DFT results

With r2SCAN+rVV10, we obtain for Y3NiIn2Al3 (P-62m) a volume of the unit cell (Z = 1) of 190.5 Å³ and a volume per atom of 21.17 Å³. Calculations on TiTa2Ru3 (P4/mmm) with MS-PBEl yield a cell volume V of 91.34 Å³, a number of formula units Z of 1 and a volume per atom of 15.22 Å³. With r2SCAN, we obtain for BaHfSb2 (R-3m) a cell volume (hexagonal axes, Z = 3) of 387.2 Å³. Calculations on KNaNdTaO5 (P4/nmm) with r2SCAN yield a conventional cell volume of 271.8 Å³ and a number of formula units Z of 2. Calculations on BeHf (Cmcm) with PBEsol yield a cell volume V of 121.1 Å³ and a number of atoms in the cell of 8. With LDA, we obtain for Ni2GeSi (Pmn2_1) a unit cell volume of 97.04 Å³, a number of atoms in the cell of 8 and a volume per atom of 12.13 Å³. With HSE06, we obtain for Al2InBNP3 (Cm) a volume of the unit cell of 266.2 Å³, a number of formula units Z of 2 and a volume per atom of 16.64 Å³. Calculations on TaNb3C4 (Cmmm) with PBEsol yield a unit cell volume (16 atoms) of 176.0 Å³.